We ran r²SCAN on the neutral aluminum vacancy (site 6 of 9) in intermetallic PtNiAl3 (P3m1) (45-atom cell) and found that its density of electronic states g(E) within roughly 0.4 eV on either side of the Fermi level is 0.266 states/eV per atom.
We ran LDA on Re substituting for Y in YSi2 (P6/mmm) (12.5% Re) and found that its density of electronic states g(E) within roughly 0.4 eV on either side of the Fermi level is 0.416 states/eV per atom.
We ran PBEsol on the copper hafnium titanium arsenide Cu6Hf2TiAs6 (P-31m) and found that its density of electronic states g(E) within roughly 0.4 eV on either side of the Fermi level is 0.293 states/eV per atom.
We ran r²SCAN on the iron palladium boride Fe15PdB8 (Imm2) and found that its density of electronic states g(E) within roughly 0.4 eV on either side of the Fermi level is 0.447 states/eV per atom, its near-EF spin polarization is -42.01 % and its maximum atom-resolved spin moment is 2.619 μ_B.
We ran r²SCAN on the neutral lanthanum vacancy (next to 2 Pt, 1 Rh and 3 Te) in lanthanum rhodium platinum telluride La4RhPtTe2 (P2/m) (32-atom cell) and found that its density of electronic states g(E) within roughly 0.4 eV on either side of the Fermi level is 0.601 states/eV per atom.
When Mg3Hf3Cu3Zn2In (Imm2) is calculated with BEEF-vdW, the density of electronic states g(E) within roughly 0.4 eV on either side of the Fermi level is 0.383 states/eV per atom and the E_mix (ref. MgHfCuZn and MgHfCuIn, both F-43m) is -0.541 meV per atom.
We ran BEEF-vdW on a substitutional calcium impurity at the copper site in strontium copper oxide SrCu2O3 (Cmmm) (1 in 12) and found that its density of electronic states g(E) within roughly 0.4 eV on either side of the Fermi level is 0.312 states/eV per atom.
When the neutral tin vacancy in tin sesquiselenide (R-3m) (35-atom cell) is calculated with GAM, the density of electronic states g(E) within roughly 0.4 eV on either side of the Fermi level is 0.329 states/eV per atom.
When intermetallic La6CoZn2 (P-62m) is calculated with WC, the density of electronic states g(E) within roughly 0.4 eV on either side of the Fermi level is 1.239 states/eV per atom.
We ran PBEsol on intermetallic W3Co2Al3 (P-62m) and found that its density of electronic states g(E) within roughly 0.4 eV on either side of the Fermi level is 0.741 states/eV per atom.
We ran optB86b-vdW on the calcium magnesium niobium oxide CaMg4NbO6 (C2/m) and found that its density of electronic states g(E) within roughly 0.4 eV on either side of the Fermi level is 0.438 states/eV per atom.
When Ta5As2P3 (P-6m2) is calculated with HSE12, the density of electronic states g(E) within roughly 0.4 eV on either side of the Fermi level is 0.100 states/eV per atom.
When CoNi7Si2Ge2 (Pm) (at 5 GPa) is calculated with PBEsol, the density of electronic states g(E) within roughly 0.4 eV on either side of the Fermi level is 0.457 states/eV per atom.
We ran r²SCAN+SOC on a neutral nitrogen self-interstitial in TiHf5C5N (P2/m) (24-atom cell) and found that its density of electronic states g(E) within roughly 0.4 eV on either side of the Fermi level is 0.203 states/eV per atom.
When a substitutional indium impurity at the palladium site in tantalum palladium sulfide Ta2PdS6 (C2/m) (1 in 5) is calculated with LDA, the density of electronic states g(E) within roughly 0.4 eV on either side of the Fermi level is 0.136 states/eV per atom.
We ran PBEsol on a substitutional phosphorus impurity at the germanium site in Sn2GeSi2 (C2/m) (1 in 6) and found that its density of electronic states g(E) within roughly 0.4 eV on either side of the Fermi level is 0.296 states/eV per atom.